Computed values

r2SCAN gives tetragonal YPd8Cu4 (space group I4/mmm) a mean Bader basin volume (Y) of 14.7 Å³, a mean Bader basin volume (Pd) of 16.7 Å³ and a mean Bader basin volume (Cu) of 11.3 Å³.

r2SCAN predicts that tetragonal Sc3Rh2Zn (space group P4/mmm) has a mean Bader basin volume (Sc) of 10.8 Å³, a mean Bader basin volume (Rh) of 24.1 Å³ and a mean Bader basin volume (Zn) of 22.6 Å³.

r2SCAN predicts that MgCu5 (space group R32) has a mean Bader basin volume (Mg) of 5.1 Å³ and a mean Bader basin volume (Cu) of 13.8 Å³.

r2SCAN+U predicts that tetragonal Zn3MnO4 (space group I-42m) has a mean Bader basin volume (Zn) of 10.6 Å³, a mean Bader basin volume (Mn) of 11.7 Å³ and a mean Bader basin volume (O) of 13.5 Å³.

r2SCAN predicts that K2LiAgF6 (space group Fm-3m) has a mean Bader basin volume (K) of 18.1 Å³, a mean Bader basin volume (Li) of 2.9 Å³, a mean Bader basin volume (Ag) of 11.9 Å³ and a mean Bader basin volume (F) of 14.2 Å³.

r2SCAN gives tetragonal Th2SbN2 (space group I4/mmm) a mean Bader basin volume (Th) of 21.4 Å³, a mean Bader basin volume (Sb) of 43.3 Å³ and a mean Bader basin volume (N) of 14.0 Å³.

r2SCAN gives hexagonal UCr6P4 (space group P-6m2) a mean Bader basin volume (U) of 19.0 Å³, a mean Bader basin volume (Cr) of 10.8 Å³ and a mean Bader basin volume (P) of 17.4 Å³.

r2SCAN+rVV10 gives cubic Rb2TcBr6 (space group Fm-3m) a mean Bader basin volume (Rb) of 28.0 Å³, a mean Bader basin volume (Tc) of 13.7 Å³ and a mean Bader basin volume (Br) of 35.3 Å³.

r2SCAN gives tetragonal YAu2Al2 (space group P4/nmm) a mean Bader basin volume (Y) of 16.5 Å³, a mean Bader basin volume (Au) of 32.1 Å³ and a mean Bader basin volume (Al) of 8.3 Å³.

r2SCAN+U gives monoclinic Na3MoF7 (space group Cm) a mean Bader basin volume (Na) of 8.4 Å³, a mean Bader basin volume (Mo) of 10.5 Å³ and a mean Bader basin volume (F) of 15.2 Å³.

r2SCAN gives Mg3Pt2Zn2 (space group C2/m) a mean Bader basin volume (Mg) of 5.8 Å³, a mean Bader basin volume (Pt) of 30.5 Å³ and a mean Bader basin volume (Zn) of 15.6 Å³.

r2SCAN gives RhPtGa4 (space group P4/mmm) a mean Bader basin volume (Rh) of 20.6 Å³, a mean Bader basin volume (Pt) of 23.8 Å³ and a mean Bader basin volume (Ga) of 14.5 Å³.